First-principles data

Q: What does Boltzmann equation in the hybrid HSE06 give for orthorhombic In2HfO5 (Pnma, No. 62)?
A: The share of the lattice thermal conductivity that is tunnelling between modes at 300 K by the Boltzmann equation in HSE06 is 27.73 %, the ratio of the best direction's lattice thermal conductivity to the worst's at 300 K by the Boltzmann equation in HSE06 is 1.41, the lattice thermal conductivity in its worst direction at 300 K by the Boltzmann equation in HSE06 is 2.05 W/(m K), the mean width of the phonons, as a share of their frequency, at 300 K by the Boltzmann equation in HSE06 is 6.06 % and the mean lattice thermal conductivity in HSE06 at 300 K is 2.55 W/(m K).